When La6SbSe2S3 (C2/m) is calculated with r2SCAN+rVV10, the convex hull distance ΔE_hull is 22 meV atom⁻¹, the E_coh is 5.79 eV atom⁻¹, the D(E_F) is 0.46 per eV per atom, the γ_band is 13.0 mJ/(mol K²), the theoretical density is 6.03 g/cm3 and the formation energy E_f calculated with spin–orbit coupling (SOC) is -2.227 eV atom⁻¹.
We ran r2SCAN+rVV10 on AgHg2InSe4 (Cm) and found that its convex hull distance ΔE_hull is 29 meV atom⁻¹, its E_coh is 2.61 eV atom⁻¹, its D(E_F) is 0.007 per eV per atom, its γ_band is 0.128 mJ/(mol K²), its theoretical density is 6.93 g/cm3 and its formation energy E_f calculated with spin–orbit coupling (SOC) is -0.352 eV atom⁻¹.
We ran r2SCAN+rVV10 on NbV2MoTe8 (Pmm2) and found that its convex hull distance ΔE_hull is 76 meV atom⁻¹, its E_coh is 3.97 eV atom⁻¹, its D(E_F) is 0.29 per eV per atom, its γ_band is 8.3 mJ/(mol K²), its theoretical density is 6.92 g/cm3 and its formation energy E_f calculated with spin–orbit coupling (SOC) is -0.406 eV atom⁻¹.
We ran r2SCAN on Sc6Fe2Co (Immm) and found that its convex hull distance ΔE_hull is 112 meV atom⁻¹, its E_coh is 4.27 eV atom⁻¹, its D(E_F) is 0.75 per eV per atom, its γ_band is 15.84 mJ/(mol K²) and its theoretical density is 4.20 g/cm3.
We ran r2SCAN on ScZr2Ir (Immm) and found that its convex hull distance ΔE_hull is 86 meV atom⁻¹, its E_coh is 6.17 eV atom⁻¹, its D(E_F) is 0.75 per eV per atom, its γ_band is 7.12 mJ/(mol K²), its theoretical density is 8.56 g/cm3 and its formation energy E_f calculated with spin–orbit coupling (SOC) is -0.537 eV atom⁻¹.
When La2RuAl (P63cm) is calculated with r2SCAN, the convex hull distance ΔE_hull is 30 meV atom⁻¹, the E_coh is 4.88 eV atom⁻¹, the D(E_F) is 1.01 per eV per atom, the γ_band is 9.52 mJ/(mol K²) and the theoretical density is 6.89 g/cm3.
When CuAl (C2/m) is calculated with r2SCAN, the convex hull distance ΔE_hull is 66 meV atom⁻¹, the E_coh is 3.92 eV atom⁻¹, the D(E_F) is 0.23 per eV per atom, the γ_band is 1.10 mJ/(mol K²) and the theoretical density is 5.74 g/cm3. Measurements on CuAl (body-centered orthorhombic) find a density of 5.13 g/cm³.
When Cr2Ni9As (P-1) is calculated with r2SCAN, the convex hull distance ΔE_hull is 85 meV atom⁻¹, the E_coh is 4.31 eV atom⁻¹, the D(E_F) is 1.08 per eV per atom, the γ_band is 30.6 mJ/(mol K²) and the theoretical density is 8.82 g/cm3.
When Mg2RhPt3Si4 (P-4m2) is calculated with r2SCAN, the convex hull distance ΔE_hull is 86 meV atom⁻¹, the E_coh is 5.17 eV atom⁻¹, the D(E_F) is 0.32 per eV per atom, the γ_band is 7.5 mJ/(mol K²), the theoretical density is 8.81 g/cm3 and the formation energy E_f calculated with spin–orbit coupling (SOC) is -0.705 eV atom⁻¹.
When Y4MgS2 (Cmcm) is calculated with r2SCAN+rVV10, the convex hull distance ΔE_hull is 22 meV atom⁻¹, the E_coh is 4.95 eV atom⁻¹, the D(E_F) is 0.62 per eV per atom, the γ_band is 10.15 mJ/(mol K²) and the theoretical density is 4.16 g/cm3.
We ran r2SCAN on Ag2InSn2 (P-1) and found that its convex hull distance ΔE_hull is 127 meV atom⁻¹, its E_coh is 2.84 eV atom⁻¹, its D(E_F) is 0.30 per eV per atom, its γ_band is 3.50 mJ/(mol K²), its theoretical density is 7.99 g/cm3 and its formation energy E_f calculated with spin–orbit coupling (SOC) is 0.095 eV atom⁻¹.
We ran r2SCAN+rVV10 on CuZn2SnSe4 (I-42m) and found that its convex hull distance ΔE_hull is 106 meV atom⁻¹, its E_coh is 3.22 eV atom⁻¹, its D(E_F) is 0.37 per eV per atom, its γ_band is 7.04 mJ/(mol K²), its theoretical density is 5.41 g/cm3 and its formation energy E_f calculated with spin–orbit coupling (SOC) is -0.496 eV atom⁻¹.
When Ni4RhPt (P4/mmm) is calculated with r2SCAN, the convex hull distance ΔE_hull is 54 meV atom⁻¹, the E_coh is 4.96 eV atom⁻¹, the D(E_F) is 1.18 per eV per atom, the γ_band is 16.68 mJ/(mol K²), the theoretical density is 12.19 g/cm3 and the formation energy E_f calculated with spin–orbit coupling (SOC) is -0.005 eV atom⁻¹.
When VPdPtAu (P4mm) is calculated with r2SCAN, the convex hull distance ΔE_hull is 73 meV atom⁻¹, the E_coh is 4.79 eV atom⁻¹, the D(E_F) is 0.80 per eV per atom, the γ_band is 7.56 mJ/(mol K²), the theoretical density is 14.84 g/cm3 and the formation energy E_f calculated with spin–orbit coupling (SOC) is -0.316 eV atom⁻¹.
We ran r2SCAN on LaPt2Al3 (P6/mmm) and found that its convex hull distance ΔE_hull is 76 meV atom⁻¹, its E_coh is 5.39 eV atom⁻¹, its D(E_F) is 0.49 per eV per atom, its γ_band is 6.96 mJ/(mol K²), its theoretical density is 9.09 g/cm3 and its formation energy E_f calculated with spin–orbit coupling (SOC) is -1.030 eV atom⁻¹.
We ran r2SCAN on Th3Ni4Si4 (Immm) and found that its convex hull distance ΔE_hull is 0.0 meV atom⁻¹, its E_coh is 5.87 eV atom⁻¹, its D(E_F) is 0.60 per eV per atom, its γ_band is 15.5 mJ/(mol K²), its theoretical density is 8.89 g/cm3 and its formation energy E_f calculated with spin–orbit coupling (SOC) is -0.873 eV atom⁻¹.